{"compound": "tetragonal Zr2AuZn intermetallic", "space_group": "P4mm", "method": "PBEsol", "bulk resistivity × MFP, directional mean [10⁻¹⁶ Ω m²]": 17.86, "ρ0λ within the basal plane [10⁻¹⁶ Ω m²]": 14.02, "bulk resistivity × MFP, c direction [10⁻¹⁶ Ω m²]": 39.48, "νH": 0.349, "isotropic aggregate VP [km s⁻¹]": 4.343, "transverse wave speed cT in a polycrystalline solid [km s⁻¹]": 2.092}
{"compound": "tetragonal MgAgCu2 intermetallic", "space_group": "I4/mmm", "method": "PBEsol", "bulk resistivity × MFP, directional mean [10⁻¹⁶ Ω m²]": 7.923, "ρ0λ within the basal plane [10⁻¹⁶ Ω m²]": 8.127, "bulk resistivity × MFP, c direction [10⁻¹⁶ Ω m²]": 7.544, "νH": 0.329, "isotropic aggregate VP [km s⁻¹]": 4.632, "transverse wave speed cT in a polycrystalline solid [km s⁻¹]": 2.338}
{"compound": "tetragonal TiTa2Mo intermetallic", "space_group": "P4/mmm", "method": "PBEsol", "bulk resistivity × MFP, directional mean [10⁻¹⁶ Ω m²]": 5.545, "ρ0λ within the basal plane [10⁻¹⁶ Ω m²]": 5.029, "bulk resistivity × MFP, c direction [10⁻¹⁶ Ω m²]": 6.974, "νH": 0.408, "isotropic aggregate VP [km s⁻¹]": 4.320, "transverse wave speed cT in a polycrystalline solid [km s⁻¹]": 1.706}
{"compound": "tetragonal TiV3 intermetallic", "space_group": "P4/mmm", "method": "PBEsol", "bulk resistivity × MFP, directional mean [10⁻¹⁶ Ω m²]": 3.718, "ρ0λ within the basal plane [10⁻¹⁶ Ω m²]": 3.786, "bulk resistivity × MFP, c direction [10⁻¹⁶ Ω m²]": 3.589, "νH": 0.413, "isotropic aggregate VP [km s⁻¹]": 5.918, "transverse wave speed cT in a polycrystalline solid [km s⁻¹]": 2.274}
{"compound": "trigonal HfTaNb intermetallic", "space_group": "P3m1", "method": "PBEsol", "bulk resistivity × MFP, directional mean [10⁻¹⁶ Ω m²]": 8.072, "ρ0λ within the basal plane [10⁻¹⁶ Ω m²]": 9.796, "bulk resistivity × MFP, c direction [10⁻¹⁶ Ω m²]": 5.972, "νH": 0.362, "isotropic aggregate VP [km s⁻¹]": 4.088, "transverse wave speed cT in a polycrystalline solid [km s⁻¹]": 1.899}